Calculated properties

Compound, Symmetry, Theory, Result
delta′-Ti2N, I41/amd, PET-OMAD-S (machine-learned potential), cell volume 148.0 Å³; number of formula units Z 4
Mo3Se2S4, No. 189, r2SCAN+rVV10, cell volume 187.5 Å³; number of atoms in the cell 9
YPdZn, No. 189, PET-MAD-S 1.6 (machine-learned potential), cell volume (Z = 3) 175.3 Å³; volume per atom 19.48 Å³
ScAl2BiO6, No. 146, SevenNet-0 (machine-learned potential), "cell volume (hexagonal axes, 30 atoms) 319.5 Å³"
YIrGa, Pnma, PET-OMat-S (machine-learned potential), cell volume (12 atoms) 231.7 Å³; volume per atom 19.31 Å³
TaOF2, No. 123, LDA, cell volume (4 atoms) 61.05 Å³
ordered Hg0.75Mg0.25S, No. 38, LDA, cell volume 383.5 Å³; number of atoms in the cell 16
La4CrWO12, No. 38, PET-MAD-S 1.6 (machine-learned potential), cell volume (36 atoms) 581.0 Å³
CuNbO3, No. 161, r2SCAN, cell volume (hexagonal axes) 332.7 Å³; number of formula units Z 6
KScHf2Se6, No. 38, PBE, cell volume (20 atoms) 573.9 Å³
IrAsS, Pca21, r2SCAN, cell volume 196.2 Å³; number of atoms in the cell 12
Mo3WS4Se4, Pm, HSE06+D3, cell volume (12 atoms) 227.6 Å³
InVO2Se2, P-6m2, PBE+D3(BJ), cell volume (6 atoms) 95.60 Å³; volume per atom 15.93 Å³
BaCdBiH, No. 129, PET-OMAD-S (machine-learned potential), cell volume 198.5 Å³; number of atoms in the cell 8
uranium dinitride, No. 225, HSE06, cell volume 141.8 Å³; number of formula units Z 4; volume per atom 11.82 Å³
normal spinel magnesium orthostannate, -, PBEsol, cell volume 631.7 Å³; number of atoms in the cell 56
monoclinic chromium(III) chloride, -, HSE06, cell volume (16 atoms) 421.8 Å³; volume per atom 26.36 Å³
TiNb2Ru3, No. 123, PBEsol, cell volume 90.00 Å³; number of formula units Z 1; volume per atom 15.00 Å³
NbRh2B2, No. 127, r2SCAN, cell volume 114.9 Å³; number of formula units Z 2
Cu5NiSn2, No. 160, PET-OMat-S (machine-learned potential), cell volume (hexagonal axes) 339.9 Å³; number of atoms in the cell 24
InAl2BSb4, Amm2, r2SCAN, cell volume 446.3 Å³; number of atoms in the cell 16; volume per atom 27.90 Å³
Ta3Ir2Be7, No. 166, PBE, cell volume (hexagonal axes) 430.9 Å³; number of formula units Z 3
YPdAl5, P4/mmm, r2SCAN, cell volume (7 atoms) 127.4 Å³; volume per atom 18.21 Å³
antiperovskite Mn4N, Pm-3m, HSE03, cell volume 68.03 Å³; number of formula units Z 1; volume per atom 13.61 Å³